Simulation summary

GGA-PBEsol gives AlSiCN (space group P3m1) a heat capacity at constant pressure at 300 K of 58.16 J/(mol K), an entropy at 298.15 K of 38.656 J/(mol K), a long-wavelength refractive index (mean over directions) of 2.416 and a birefringence (extraordinary less ordinary index) of 0.005.

r²SCAN gives SnIn₂Rh₂ (space group P3̄m1) an energy above hull of 10 meV/atom, a cohesive energy of 4.26 eV/atom, a states at Fermi level of 0.41 per eV per atom, an unenhanced Sommerfeld coefficient of 4.75 mJ/(mol K²), a density of 9.62 g/cm³ and a formation energy with spin-orbit coupling of -0.475 eV/atom.

r²SCAN gives Au₄Cu₂Sr₃ (space group C2/m) an energy above hull of 36 meV/atom, a cohesive energy of 3.58 eV/atom, a states at Fermi level of 0.34 per eV per atom, an unenhanced Sommerfeld coefficient of 7.20 mJ/(mol K²), a density of 8.92 g/cm³ and a formation energy with spin-orbit coupling of -0.594 eV/atom.

r2SCAN+rVV10 gives MnCaBaTe₃ (space group Pnma) a vibrational entropy (50 K) of 51.6 J/(mol K), a vibrational entropy (100 K) of 122.4 J/(mol K), a vibrational entropy (200 K) of 214.8 J/(mol K), a vibrational entropy (298 K) of 271.8 J/(mol K), a vibrational entropy (600 K) of 375.0 J/(mol K) and a vibrational entropy (1000 K) of 451.2 J/(mol K).